{"formula": "monoclinic Cd3PBrI2", "sg": "Pm", "case": "-0.75% uniaxial strain along [010]", "xc": "DFT (r2SCAN)", "longest distance from Br to its first shell of neighbours [Å]": 2.858, "mean transverse strain [%]": 0.263}